Crystal & Space group & Functional & Result \\
\hline
HfZr$_{3}$O$_{8}$ & P1, No. 1 & r2SCAN & r.m.s. amplitude of vibration of hafnium parallel to the a axis at 298 K 0.054 Å; rms displacement u$_{rms}$ of Hf along [010] at T = 298 K 0.054 Å; square root of the c-axis mean-square displacement (MSD) of Hf at 298 K 0.053 Å; r.m.s. amplitude of vibration of zirconium parallel to the a axis at 298 K 0.055 Å; rms displacement u$_{rms}$ of Zr along [010] at T = 298 K 0.055 Å; square root of the c-axis mean-square displacement (MSD) of Zr at 298 K 0.054 Å \\
paradamite (Zn$_{2}$(AsO$_{4}$)(OH)) & - & r2SCAN & r.m.s. amplitude of vibration of arsenic parallel to the a axis at 298 K 0.079 Å; rms displacement u$_{rms}$ of As along [010] at T = 298 K 0.072 Å; square root of the c-axis mean-square displacement (MSD) of As at 298 K 0.075 Å; r.m.s. amplitude of vibration of oxygen parallel to the a axis at 298 K 0.103 Å; rms displacement u$_{rms}$ of O along [010] at T = 298 K 0.094 Å; square root of the c-axis mean-square displacement (MSD) of O at 298 K 0.101 Å \\
NdZnAsO & P4/nmm, No. 129 & r2SCAN & square root of the c-axis mean-square displacement (MSD) of Nd at 298 K 0.082 Å; 298 K rms displacement ⟨u_⊥c²⟩^(1/2) of neodymium atoms 0.074 Å; square root of the c-axis mean-square displacement (MSD) of Zn at 298 K 0.116 Å; 298 K rms displacement ⟨u_⊥c²⟩^(1/2) of zinc atoms 0.102 Å; square root of the c-axis mean-square displacement (MSD) of As at 298 K 0.090 Å; 298 K rms displacement ⟨u_⊥c²⟩^(1/2) of arsenic atoms 0.092 Å \\
BaCuSi$_{2}$P$_{3}$ & P2$_{1}$/m, No. 11 & r2SCAN & r.m.s. amplitude of vibration of barium parallel to the a axis at 298 K 0.110 Å; rms displacement u$_{rms}$ of Ba along [010] at T = 298 K 0.135 Å; square root of the c-axis mean-square displacement (MSD) of Ba at 298 K 0.114 Å; r.m.s. amplitude of vibration of copper parallel to the a axis at 298 K 0.158 Å; rms displacement u$_{rms}$ of Cu along [010] at T = 298 K 0.101 Å; square root of the c-axis mean-square displacement (MSD) of Cu at 298 K 0.154 Å \\
UO$_{2}$(H$_{2}$PO$_{2}$)$_{2}$·H$_{2}$O & P2$_{1}$/c, No. 14 & r2SCAN+rVV10 & r.m.s. amplitude of vibration of phosphorus parallel to the a axis at 298 K 0.158 Å; rms displacement u$_{rms}$ of P along [010] at T = 298 K 0.139 Å; square root of the c-axis mean-square displacement (MSD) of P at 298 K 0.142 Å; r.m.s. amplitude of vibration of oxygen parallel to the a axis at 298 K 0.177 Å; rms displacement u$_{rms}$ of O along [010] at T = 298 K 0.148 Å; square root of the c-axis mean-square displacement (MSD) of O at 298 K 0.168 Å \\
CuScZrSe$_{4}$ & Imma, No. 74 & r2SCAN & r.m.s. amplitude of vibration of zirconium parallel to the a axis at 298 K 0.094 Å; rms displacement u$_{rms}$ of Zr along [010] at T = 298 K 0.102 Å; square root of the c-axis mean-square displacement (MSD) of Zr at 298 K 0.094 Å; r.m.s. amplitude of vibration of selenium parallel to the a axis at 298 K 0.092 Å; rms displacement u$_{rms}$ of Se along [010] at T = 298 K 0.093 Å; square root of the c-axis mean-square displacement (MSD) of Se at 298 K 0.090 Å \\
Ag$_{2}$Al$_{2}$SeS$_{3}$ & C2, No. 5 & r2SCAN & r.m.s. amplitude of vibration of silver parallel to the a axis at 298 K 0.175 Å; rms displacement u$_{rms}$ of Ag along [010] at T = 298 K 0.173 Å; square root of the c-axis mean-square displacement (MSD) of Ag at 298 K 0.156 Å; r.m.s. amplitude of vibration of aluminum parallel to the a axis at 298 K 0.103 Å; rms displacement u$_{rms}$ of Al along [010] at T = 298 K 0.104 Å; square root of the c-axis mean-square displacement (MSD) of Al at 298 K 0.104 Å \\
TiCu$_{2}$ & Cmcm, No. 63 & r2SCAN & r.m.s. amplitude of vibration of titanium parallel to the a axis at 298 K 0.071 Å; rms displacement u$_{rms}$ of Ti along [010] at T = 298 K 0.074 Å; square root of the c-axis mean-square displacement (MSD) of Ti at 298 K 0.078 Å; r.m.s. amplitude of vibration of copper parallel to the a axis at 298 K 0.076 Å; rms displacement u$_{rms}$ of Cu along [010] at T = 298 K 0.080 Å; square root of the c-axis mean-square displacement (MSD) of Cu at 298 K 0.084 Å \\